DFT results

With DFT-r2SCAN, we obtain for Ir₂MnRh (I4/mmm, tetragonal) a C_abs/V of a small sphere in water (400–700 nm) of 8.4 μm²/μm³ and a C_abs/V of a small sphere in water (700–1350 nm) of 2.5 μm²/μm³.

Calculations on Ta2Ga5 (P4/mbm) with DFT-r2SCAN yield a C_abs/V of a small sphere in water (400–700 nm) of 12 μm²/μm³ and a C_abs/V of a small sphere in water (700–1350 nm) of 4.0 μm²/μm³.

With DFT-r2SCAN, we obtain for Al₂CrNi (P4/mmm, tetragonal) a C_abs/V of a small sphere in water (400–700 nm) of 14 μm²/μm³ and a C_abs/V of a small sphere in water (700–1350 nm) of 5.2 μm²/μm³.

Calculations on Na3CuAs3 (C2/m) with DFT-r2SCAN yield a C_abs/V of a small sphere in water (400–700 nm) of 12 μm²/μm³ and a C_abs/V of a small sphere in water (700–1350 nm) of 11 μm²/μm³.

Calculations on La3IrC4 (C2/m) with DFT-r2SCAN yield a C_abs/V of a small sphere in water (400–700 nm) of 20 μm²/μm³ and a C_abs/V of a small sphere in water (700–1350 nm) of 6.8 μm²/μm³.

With DFT-r2SCAN, we obtain for GaPd₂Sc₃ (P4/mmm, tetragonal) a C_abs/V of a small sphere in water (400–700 nm) of 24 μm²/μm³ and a C_abs/V of a small sphere in water (700–1350 nm) of 7.2 μm²/μm³.

Calculations on Y2IrPtSi4 (Amm2) with DFT-r2SCAN yield a C_abs/V of a small sphere in water (400–700 nm) of 19 μm²/μm³ and a C_abs/V of a small sphere in water (700–1350 nm) of 6.7 μm²/μm³.

With DFT-r2SCAN, we obtain for NiPtSc₂ (P4/mmm, tetragonal) a C_abs/V of a small sphere in water (400–700 nm) of 24 μm²/μm³ and a C_abs/V of a small sphere in water (700–1350 nm) of 8.2 μm²/μm³.

Calculations on Ga₂NiSr (Cmcm, orthorhombic) with DFT-r2SCAN yield a C_abs/V of a small sphere in water (400–700 nm) of 24 μm²/μm³ and a C_abs/V of a small sphere in water (700–1350 nm) of 6.3 μm²/μm³.

With DFT-r2SCAN, we obtain for LaPdPtIn (P-3m1) a C_abs/V of a small sphere in water (400–700 nm) of 23 μm²/μm³ and a C_abs/V of a small sphere in water (700–1350 nm) of 5.9 μm²/μm³.

With DFT-r2SCAN, we obtain for Au₃La₃Pd (Imm2, orthorhombic) a C_abs/V of a small sphere in water (400–700 nm) of 24 μm²/μm³ and a C_abs/V of a small sphere in water (700–1350 nm) of 6.1 μm²/μm³.

Calculations on YSc4S5 (Immm) with DFT-r2SCAN yield a C_abs/V of a small sphere in water (400–700 nm) of 59 μm²/μm³ and a C_abs/V of a small sphere in water (700–1350 nm) of 3.4 μm²/μm³.

Calculations on RuTa₃ (P4/mmm, tetragonal) with DFT-r2SCAN yield a C_abs/V of a small sphere in water (400–700 nm) of 12 μm²/μm³ and a C_abs/V of a small sphere in water (700–1350 nm) of 4.1 μm²/μm³.

With DFT-r2SCAN, we obtain for Mg4Pt2Au (R-3m) a C_abs/V of a small sphere in water (400–700 nm) of 18 μm²/μm³ and a C_abs/V of a small sphere in water (700–1350 nm) of 3.6 μm²/μm³.

With r²SCAN+rVV10, we obtain for Au₂PtSb₆ (P3̄1m, trigonal) a C_abs/V of a small sphere in water (400–700 nm) of 12 μm²/μm³ and a C_abs/V of a small sphere in water (700–1350 nm) of 3.7 μm²/μm³.

Calculations on ZrTi2Ga (P2/m) with DFT-r2SCAN yield a C_abs/V of a small sphere in water (400–700 nm) of 12 μm²/μm³ and a C_abs/V of a small sphere in water (700–1350 nm) of 4.6 μm²/μm³.

With DFT-r2SCAN, we obtain for Ag₂Mg₅Ni (Pbam, orthorhombic) a C_abs/V of a small sphere in water (400–700 nm) of 13 μm²/μm³ and a C_abs/V of a small sphere in water (700–1350 nm) of 3.3 μm²/μm³.

With DFT-r2SCAN, we obtain for O₁₂Pd₃Rh₄Sr (Im3̄, cubic) a C_abs/V of a small sphere in water (400–700 nm) of 12 μm²/μm³ and a C_abs/V of a small sphere in water (700–1350 nm) of 6.9 μm²/μm³.

Calculations on Fe₂TaZr (P4/mmm, tetragonal) with DFT-r2SCAN yield a C_abs/V of a small sphere in water (400–700 nm) of 11 μm²/μm³ and a C_abs/V of a small sphere in water (700–1350 nm) of 4.6 μm²/μm³.

With DFT-r2SCAN, we obtain for LaNPRu₂ (Cmcm, orthorhombic) a C_abs/V of a small sphere in water (400–700 nm) of 16 μm²/μm³ and a C_abs/V of a small sphere in water (700–1350 nm) of 5.3 μm²/μm³.

With DFT-r2SCAN, we obtain for Ag₂MgY (Fm3̄m, cubic) a C_abs/V of a small sphere in water (400–700 nm) of 35 μm²/μm³ and a C_abs/V of a small sphere in water (700–1350 nm) of 4.4 μm²/μm³.

With DFT-r2SCAN, we obtain for CuNiTe₄ (C2/m, monoclinic) a C_abs/V of a small sphere in water (400–700 nm) of 20 μm²/μm³ and a C_abs/V of a small sphere in water (700–1350 nm) of 3.4 μm²/μm³.

Calculations on Sr3Mg2In3 (Cmcm) with DFT-r2SCAN yield a C_abs/V of a small sphere in water (400–700 nm) of 24 μm²/μm³ and a C_abs/V of a small sphere in water (700–1350 nm) of 6.1 μm²/μm³.

Calculations on In₂Mg₃Rh₂ (R3̄m, rhombohedral) with DFT-r2SCAN yield a C_abs/V of a small sphere in water (400–700 nm) of 19 μm²/μm³ and a C_abs/V of a small sphere in water (700–1350 nm) of 6.7 μm²/μm³.